compound	space group	theory	result
AgInSTe	P1	PET-OMat-S (machine-learned potential)	volume of the unit cell (16 atoms) 477.4 Å³
Ag2HgSiS3Te	Cm	HSE06 hybrid DFT	volume of the unit cell (Z = 2) 394.0 Å³
Mg2GeSiN4	Pc	DFT (PBEsol)	volume of the unit cell 179.4 Å³; number of atoms in the cell 16
Ag3Ir(CN)6	P-31m	r2SCAN meta-GGA	volume of the unit cell 301.3 Å³; number of atoms in the cell 16
cubic elpasolite InKCs2Cl6	-	r2SCAN+rVV10	volume of the unit cell 1280 Å³; number of atoms in the cell 40; volume per atom 31.99 Å³
Mo4YN5	P4/mmm	r2SCAN meta-GGA	volume of the unit cell 117.6 Å³; number of atoms in the cell 10
VTlCs2Se4	I-42m	DFT-LDA	volume of the unit cell (Z = 2) 511.0 Å³
MnZn12	Im-3	DFT (PBEsol)	volume of the unit cell (26 atoms) 372.1 Å³